YAgTe2 (space group P3m1) by r²SCAN+rVV10 => net moment 0.00 μB/formula unit
Rh2TaMg (space group Fm-3m) by PBE => total spin moment 0.00 μB per formula unit
MnFe2Ni3 (space group P4/mmm) by rSCAN (remark: another spin order may be lower) => total spin moment 10.83 μB/formula unit
HgGdCsSe3 (space group Cmcm) by optB88-vdW (remark: in its own antiferromagnetic order) => net moment 0.00 μB/formula unit
BeCu2SiTeSe3 (space group Pc) by HSEsol => magnetic moment per formula unit 0.00 μB
Ru4CoNi3 (space group Imm2) by r²SCAN (remark: another spin order may be lower) => magnetic moment per formula unit 1.48 μB
FeKCl4 (space group C2) by r²SCAN+U+rVV10 => net moment per formula unit 0.00 μB
Li14Si3O13 (space group C2) by r²SCAN => total spin moment 0.00 μB/formula unit